DFT results

HSE06 hybrid DFT run on Rb4IrS4 (C2/m, no. 12) (remark: not the ground state) finished: cell volume = 588.1 Å³, number of atoms in the cell = 18
MACE-MPA-0 (machine-learned potential) run on Sn3PbS4 (Pm-3m) finished: cell volume = 205.1 Å³, number of formula units Z = 1
PET-OMat-S (machine-learned potential) run on Co3SeSn2Te (R3m, no. 160) finished: cell volume (hexagonal axes, Z = 3) = 375.2 Å³
PET-OMAD-S (machine-learned potential) run on half-Heusler TiPdGe finished: cell volume (12 atoms) = 203.5 Å³
DFT (PBEsol) run on Mo4Ir (I4/m, no. 87) finished: cell volume = 151.2 Å³, number of formula units Z = 2
r2SCAN meta-GGA run on EuAu5 (P6/mmm, no. 191) finished: cell volume (6 atoms) = 126.1 Å³
SevenNet-0 (machine-learned potential) run on V3Mo5 (P4/mmm, no. 123) finished: cell volume = 119.2 Å³, number of formula units Z = 1, volume per atom = 14.90 Å³
PET-MAD-S 1.6 (machine-learned potential) run on YAl2InN4 (Cmmm, no. 65) finished: cell volume = 180.0 Å³, number of atoms in the cell = 16